{"formula": "Ba2PtZrO6", "sg": "Fm-3m", "case": "Cr(Zr) center", "xc": "r²SCAN with HSE06 band edges", "remark": "further charges may be stable", "zero phonon line (electron capture at charge 0) [eV]": 2.00, "relaxation energy (electron capture at charge 0) [eV]": 0.47, "mean phonon energy (electron capture at charge 0) [meV]": 75, "lower bound on the Huang Rhys factor (electron capture at charge 0)": 6.3, "classical barrier to nonradiative capture (electron capture at charge 0) [eV]": 1.25, "emission peak if radiative (electron capture at charge 0) [eV]": 1.53}